Q: What does r²SCAN+D4 give for rhombohedral Cl2 O5 Y4 in No. 166?
A: The theoretical density is 4.62 g/cm^3 and the formation energy ΔEcp relative to the most competing phases is 30 meV/atom.

Task: estimate the r2SCAN result for Mn2AlTi3O8 in R-3m.
Answer: theoretical density 4.47 g/cm^3 and cohesive energy per atom 6.17 eV atom⁻¹